First-principles data

Within r2SCAN+rVV10, Cd2SnGeAs4 in I-4 is found to have a mean phonon frequency (Cd) of 100 cm-1, a mean phonon frequency (Sn) of 134 cm-1, a mean phonon frequency (Ge) of 186 cm-1 and a mean phonon frequency (As) of 171 cm-1.

Within r2SCAN, Cu2ZnGeSe2S2 in Pmn21 is found to have a mean phonon frequency (Cu) of 120 cm-1, a mean phonon frequency (Zn) of 143 cm-1, a mean phonon frequency (Ge) of 199 cm-1, a mean phonon frequency (Se) of 162 cm-1 and a mean phonon frequency (S) of 273 cm-1.

scandium orthoaluminate perovskite in Pnma was studied in r2SCAN, where its mean phonon frequency (Sc) equals 279 cm-1, its mean phonon frequency (Al) equals 433 cm-1 and its mean phonon frequency (O) equals 488 cm-1.

Within r2SCAN, Dy2Tc2O7 in Fd-3m is found to have a mean phonon frequency (Dy) of 122 cm-1, a mean phonon frequency (Tc) of 247 cm-1 and a mean phonon frequency (O) of 438 cm-1.

Within r2SCAN+U, Zn₂GaV₃O₈ in R-3 is found to have a mean phonon frequency (Zn) of 187 cm-1, a mean phonon frequency (Ga) of 233 cm-1, a mean phonon frequency (V) of 300 cm-1 and a mean phonon frequency (O) of 471 cm-1.

NiIrTeO₆ in P-31c was studied in r2SCAN+U, where its mean phonon frequency equals 377 cm-1, its Debye temperature of the mean phonon frequency equals 723 K, its widest phonon gap equals 28 cm-1, its zero point energy equals 70.1 meV/atom and its isochoric specific heat at 298 K equals 0.352 J/(g K).

orthorhombic lead zirconium oxide was studied in r2SCAN, where its mean phonon frequency (Pb) equals 71 cm-1, its mean phonon frequency (Zr) equals 220 cm-1 and its mean phonon frequency (O) equals 359 cm-1.

BaRuOF₄ in Pbcm was studied in r2SCAN, where its mean phonon frequency (Ba) equals 91 cm-1, its mean phonon frequency (Ru) equals 268 cm-1, its mean phonon frequency (O) equals 451 cm-1 and its mean phonon frequency (F) equals 283 cm-1.

Within r2SCAN+rVV10, Sb₈Te₉ in R-3m is found to have a mean phonon frequency (Sb) of 91 cm-1 and a mean phonon frequency (Te) of 89 cm-1.

Within r2SCAN, Zr₆Pd₇Al₁₆ in Fm-3m is found to have a mean phonon frequency (Zr) of 155 cm-1, a mean phonon frequency (Pd) of 141 cm-1 and a mean phonon frequency (Al) of 281 cm-1.

Zn₂PtO₄ in P4₃22 was studied in r2SCAN, where its mean phonon frequency (Zn) equals 182 cm-1, its mean phonon frequency (Pt) equals 205 cm-1 and its mean phonon frequency (O) equals 478 cm-1.

Within r2SCAN, AuPO4 in C2/c is found to have a mean phonon frequency (Au) of 154 cm-1, a mean phonon frequency (P) of 623 cm-1 and a mean phonon frequency (O) of 532 cm-1.

Au3NbTe4 in P-43m was studied in r2SCAN+rVV10, where its mean phonon frequency (Au) equals 74 cm-1, its mean phonon frequency (Nb) equals 188 cm-1 and its mean phonon frequency (Te) equals 124 cm-1.

Within r2SCAN+rVV10, BaTbAgS₃ in C2/m is found to have a mean phonon frequency (Ag) of 59 cm-1, a mean phonon frequency (Ba) of 96 cm-1, a mean phonon frequency (Tb) of 104 cm-1 and a mean phonon frequency (S) of 218 cm-1.

PbAl(OH)2F3 in P-1 was studied in r2SCAN+rVV10, where its mean phonon frequency (Pb) equals 79 cm-1, its mean phonon frequency (Al) equals 443 cm-1, its mean phonon frequency (O) equals 478 cm-1, its mean phonon frequency (H) equals 1702 cm-1 and its mean phonon frequency (F) equals 291 cm-1.

Within r2SCAN+rVV10, CsNaTe in P4/nmm is found to have a mean phonon frequency (Cs) of 51 cm-1, a mean phonon frequency (Na) of 151 cm-1 and a mean phonon frequency (Te) of 73 cm-1.